Calculated properties

Crystal; Space group; System; Method; 3D migration energy barrier Em [eV]; Peak energy of the highest guest-atom jump [eV]
cubic yttrium sesquioxide (Y2O3); Ia-3; migration of the Ga_Y–V_Y pair, bixbyite, triply negative; HSE; 2.22; 1.49
GaAs; F-43m; Ge migration by the vacancy mechanism, zinc-blende, on Ga's site, paired with a vacancy of Ga, charge -2; r²SCAN; 2.24; 2.24